Calculations on EuAg2Zn3 (#191) with r²SCAN yield a site-resolved magnetic moment (Eu) of 6.82 μ_B.

Calculations on KYP2O7 (#14) with r²SCAN yield a K RMS displacement per axis at 0 K of 0.072 Å, an Y RMS displacement per axis at 0 K of 0.038 Å, a P RMS displacement per axis at 0 K of 0.044 Å and an O RMS displacement per axis at 0 K of 0.066 Å.

Calculations on Au4In2Ga (Cmcm) with r²SCAN yield a lightness (L*) of 90, a CIELAB a* (+ red, − green) of 0.00, a color parameter b* of 2 and a metric chroma C*_ab of 2.

Calculations on Na2ScSbTe4 (#10) with LDA (VWN) yield a computed E_g^dir of 1.058 eV.

Calculations on a Sc-on-Cu antisite defect (Sc_Cu) in hexagonal delafossite CuScO2 with HSE yield a transition level ε(-1/-2) measured from the VBM of 3.04 eV, a transition level ε(-1/-2) measured down from the CBM of 0.62 eV, a transition level ε(-2/-4) measured from the VBM of 3.22 eV and a transition level ε(-2/-4) measured down from the CBM of 0.45 eV.

With MS-B86bl, we obtain for Pd7In (#139) a D(E) averaged from about 0.2 eV below to about 0.2 eV above E_F of 1.244 states/eV per atom.

Calculations on the junction between Zn0.3125Cd0.6875Se and Cd0.3125Mg0.6875S0.3125Se0.6875 (substrate: Zn0.25Cd0.75Se(001)) with HSE06 + SOC yield a ΔE_c (Cd0.3125Mg0.6875S0.3125Se0.6875 relative to Zn0.3125Cd0.6875Se) of 0.634 eV, a ΔE_v (Zn0.3125Cd0.6875Se relative to Cd0.3125Mg0.6875S0.3125Se0.6875) of 0.612 eV, a computed bandgap of Zn0.3125Cd0.6875Se of 1.56 eV and a computed bandgap of Cd0.3125Mg0.6875S0.3125Se0.6875 of 2.80 eV.

Calculations on holes in Na3Al(HPO4)(PO4)(OH) (C2/m) with r2SCAN + SOC (remark: The holes are so heavy that they may hop rather than move in bands, which the calculation assumes) yield a thermopower at 900 K for a doping level of 1e+18 cm⁻³ of 804 uV/K, a thermopower at 900 K for a doping level of 1e+19 cm⁻³ of 606 uV/K, a thermopower at 900 K for a doping level of 1e+20 cm⁻³ of 408 uV/K and a thermopower at 900 K for a doping level of 1e+21 cm⁻³ of 212 uV/K.